Crystal	Space group	Method	Result
Sr2RhAl	R3m	r²SCAN+rVV10	energy above hull 143 meV/atom; cohesive energy 3.80 eV/atom; states at Fermi level 0.66 per eV per atom; unenhanced Sommerfeld coefficient 6.28 mJ/(mol K²); density 3.87 g/cm³
Heusler ScPd₂Ga	-	r2SCAN meta-GGA	energy above hull 0.0 meV/atom; cohesive energy 4.65 eV/atom; states at Fermi level 0.47 per eV per atom; unenhanced Sommerfeld coefficient 4.40 mJ/(mol K²); density 8.55 g/cm³
tetragonal lanthanum magnesium palladium silicide LaMgPdSi₂	I4̄m2	r2SCAN meta-GGA	energy above hull 0.0 meV/atom; cohesive energy 4.61 eV/atom; states at Fermi level 0.25 per eV per atom; unenhanced Sommerfeld coefficient 3.00 mJ/(mol K²); density 5.60 g/cm³
BaIn6Ga2	P4/mmm	r2SCAN meta-GGA	energy above hull 80 meV/atom; cohesive energy 2.67 eV/atom; states at Fermi level 0.49 per eV per atom; unenhanced Sommerfeld coefficient 10.44 mJ/(mol K²); density 6.77 g/cm³
tetragonal intermetallic Zr₂NbIn	P4/mmm	r2SCAN meta-GGA	energy above hull 70 meV/atom; cohesive energy 5.24 eV/atom; states at Fermi level 0.75 per eV per atom; unenhanced Sommerfeld coefficient 7.12 mJ/(mol K²); density 7.68 g/cm³
trigonal Pu₃BrCl₇	P3m1	r²SCAN+rVV10	energy above hull 126 meV/atom; cohesive energy 4.29 eV/atom; states at Fermi level 0.92 per eV per atom; unenhanced Sommerfeld coefficient 23.8 mJ/(mol K²); density 4.84 g/cm³; formation energy with spin-orbit coupling -2.264 eV/atom
Fe4CoRhSi2	P-4m2	r2SCAN meta-GGA	energy above hull 38 meV/atom; cohesive energy 5.13 eV/atom; states at Fermi level 0.45 per eV per atom; unenhanced Sommerfeld coefficient 8.56 mJ/(mol K²); density 8.04 g/cm³
tetragonal titanium sulfide Ti₅S₄	I4/m	r2SCAN meta-GGA	energy above hull 84 meV/atom; cohesive energy 5.34 eV/atom; states at Fermi level 0.82 per eV per atom; unenhanced Sommerfeld coefficient 17.37 mJ/(mol K²); density 4.12 g/cm³
monoclinic La₄SiTe₂S	P2/m	r²SCAN+rVV10	energy above hull 11 meV/atom; cohesive energy 5.51 eV/atom; states at Fermi level 0.42 per eV per atom; unenhanced Sommerfeld coefficient 7.92 mJ/(mol K²); density 5.88 g/cm³; formation energy with spin-orbit coupling -1.785 eV/atom
tetragonal intermetallic Y₂Al₂Sn	P4/mbm	r2SCAN meta-GGA	energy above hull 114 meV/atom; cohesive energy 4.31 eV/atom; states at Fermi level 0.32 per eV per atom; unenhanced Sommerfeld coefficient 3.80 mJ/(mol K²); density 4.92 g/cm³; formation energy with spin-orbit coupling -0.576 eV/atom
Ba2AuIn	P4/mmm	r2SCAN meta-GGA	energy above hull 86 meV/atom; cohesive energy 3.07 eV/atom; states at Fermi level 0.54 per eV per atom; unenhanced Sommerfeld coefficient 5.08 mJ/(mol K²); density 6.88 g/cm³; formation energy with spin-orbit coupling -0.586 eV/atom
cubic intermetallic TiRh₇	Fm3̄m	r2SCAN meta-GGA	energy above hull 0.0 meV/atom; cohesive energy 5.70 eV/atom; states at Fermi level 0.79 per eV per atom; unenhanced Sommerfeld coefficient 14.88 mJ/(mol K²); density 11.54 g/cm³
triclinic intermetallic CaAu₆Sn	P1̄	r2SCAN meta-GGA	energy above hull 59 meV/atom; cohesive energy 3.54 eV/atom; states at Fermi level 0.33 per eV per atom; unenhanced Sommerfeld coefficient 6.16 mJ/(mol K²); density 13.63 g/cm³; formation energy with spin-orbit coupling -0.299 eV/atom
hexagonal intermetallic Y₃Ni₂PtIn₃	P6̄2m	r2SCAN meta-GGA	energy above hull 59 meV/atom; cohesive energy 4.54 eV/atom; states at Fermi level 0.90 per eV per atom; unenhanced Sommerfeld coefficient 19.08 mJ/(mol K²); density 8.21 g/cm³; formation energy with spin-orbit coupling -0.697 eV/atom
orthorhombic yttrium platinum germanide YPt₂Ge	Cmcm	r2SCAN meta-GGA	energy above hull 9 meV/atom; cohesive energy 5.93 eV/atom; states at Fermi level 0.32 per eV per atom; unenhanced Sommerfeld coefficient 3.08 mJ/(mol K²); density 12.71 g/cm³; formation energy with spin-orbit coupling -1.062 eV/atom
monoclinic intermetallic Pt₅Al	C2/m	r2SCAN meta-GGA	energy above hull 42 meV/atom; cohesive energy 5.79 eV/atom; states at Fermi level 0.82 per eV per atom; unenhanced Sommerfeld coefficient 11.58 mJ/(mol K²); density 18.51 g/cm³; formation energy with spin-orbit coupling -0.437 eV/atom
tetragonal intermetallic YZr₂Co₃	P4/mmm	r2SCAN meta-GGA	energy above hull 0.0 meV/atom; cohesive energy 5.21 eV/atom; states at Fermi level 0.38 per eV per atom; unenhanced Sommerfeld coefficient 5.34 mJ/(mol K²); density 7.12 g/cm³
tetragonal intermetallic Nb₂FePt	P4/mmm	r2SCAN meta-GGA	energy above hull 146 meV/atom; cohesive energy 6.06 eV/atom; states at Fermi level 0.66 per eV per atom; unenhanced Sommerfeld coefficient 6.20 mJ/(mol K²); density 11.74 g/cm³; formation energy with spin-orbit coupling -0.253 eV/atom
tetragonal copper nickel plutonium oxide CuNiPuO₆	P4₂nm	r²SCAN+U	energy above hull 61 meV/atom; states at Fermi level 0.13 per eV per atom; unenhanced Sommerfeld coefficient 2.70 mJ/(mol K²); density 7.71 g/cm³; formation energy with spin-orbit coupling -1.711 eV/atom
cubic intermetallic Cu₂TiGa	F4̄3m	r2SCAN meta-GGA	energy above hull 81 meV/atom; cohesive energy 4.03 eV/atom; states at Fermi level 0.51 per eV per atom; unenhanced Sommerfeld coefficient 4.84 mJ/(mol K²); density 7.60 g/cm³
tetragonal intermetallic HfTiBi₄	I422	r²SCAN+rVV10	energy above hull 9 meV/atom; cohesive energy 3.83 eV/atom; states at Fermi level 0.36 per eV per atom; unenhanced Sommerfeld coefficient 5.10 mJ/(mol K²); density 11.8 g/cm³; formation energy with spin-orbit coupling -0.158 eV/atom
Ag2IrO5	C2/c	r2SCAN meta-GGA	energy above hull 69 meV/atom; cohesive energy 3.77 eV/atom; states at Fermi level 0.41 per eV per atom; unenhanced Sommerfeld coefficient 7.68 mJ/(mol K²); density 8.35 g/cm³; formation energy with spin-orbit coupling -0.397 eV/atom
CaLa3Al2	Pmc21	r2SCAN meta-GGA	energy above hull 30 meV/atom; cohesive energy 3.81 eV/atom; states at Fermi level 0.93 per eV per atom; unenhanced Sommerfeld coefficient 13.14 mJ/(mol K²); density 4.62 g/cm³
La7Bi2SbN2	I4/mmm	r²SCAN+rVV10	energy above hull 36 meV/atom; cohesive energy 5.17 eV/atom; states at Fermi level 0.80 per eV per atom; unenhanced Sommerfeld coefficient 22.6 mJ/(mol K²); density 7.54 g/cm³; formation energy with spin-orbit coupling -1.241 eV/atom
tetragonal Ti₂MnIr₂ZnAl₂	P4̄m2	r2SCAN meta-GGA	energy above hull 5 meV/atom; cohesive energy 5.18 eV/atom; states at Fermi level 0.31 per eV per atom; unenhanced Sommerfeld coefficient 5.92 mJ/(mol K²); density 9.83 g/cm³; formation energy with spin-orbit coupling -0.742 eV/atom
tetragonal intermetallic Ti₂Ni₂Al	P4/mbm	r2SCAN meta-GGA	energy above hull 0.0 meV/atom; cohesive energy 4.98 eV/atom; states at Fermi level 0.54 per eV per atom; unenhanced Sommerfeld coefficient 6.35 mJ/(mol K²); density 5.79 g/cm³
triclinic intermetallic W₆Mo₅Mn	P1̄	r2SCAN meta-GGA	energy above hull 48 meV/atom; cohesive energy 6.56 eV/atom; states at Fermi level 0.51 per eV per atom; unenhanced Sommerfeld coefficient 14.5 mJ/(mol K²); density 14.52 g/cm³; formation energy with spin-orbit coupling 0.049 eV/atom
NiRuP4	P2/m	r2SCAN meta-GGA	energy above hull 65 meV/atom; cohesive energy 4.58 eV/atom; states at Fermi level 0.31 per eV per atom; unenhanced Sommerfeld coefficient 4.38 mJ/(mol K²); density 5.49 g/cm³
orthorhombic intermetallic TiTa₁₄Cr	Cmmm	r2SCAN meta-GGA	energy above hull 55 meV/atom; cohesive energy 7.43 eV/atom; states at Fermi level 1.12 per eV per atom; unenhanced Sommerfeld coefficient 42.2 mJ/(mol K²); density 15.43 g/cm³; formation energy with spin-orbit coupling 0.043 eV/atom
monoclinic intermetallic La₄Pt₃Cu	Pm	r2SCAN meta-GGA	energy above hull 3 meV/atom; cohesive energy 5.59 eV/atom; states at Fermi level 0.82 per eV per atom; unenhanced Sommerfeld coefficient 15.52 mJ/(mol K²); density 9.90 g/cm³; formation energy with spin-orbit coupling -0.980 eV/atom
monoclinic gold indium silicide Au₁₂In₅Si₂	C2/m	r2SCAN meta-GGA	energy above hull 52 meV/atom; cohesive energy 3.39 eV/atom; states at Fermi level 0.23 per eV per atom; unenhanced Sommerfeld coefficient 10.3 mJ/(mol K²); density 13.42 g/cm³; formation energy with spin-orbit coupling -0.109 eV/atom
monoclinic magnesium aluminum antimonide Mg₁₆Al₁₂Sb	Cm	r2SCAN meta-GGA	energy above hull 50 meV/atom; cohesive energy 2.53 eV/atom; states at Fermi level 0.35 per eV per atom; unenhanced Sommerfeld coefficient 24.4 mJ/(mol K²); density 2.39 g/cm³; formation energy with spin-orbit coupling -0.010 eV/atom